First-principles data

Formula & Space group & System & Method & RPA adsorption energy of H [eV] \\
\hline
ScPtP & P-62m & (10-11) surface, sites: 1 & RPA, on RPBE's structures & -0.80 \\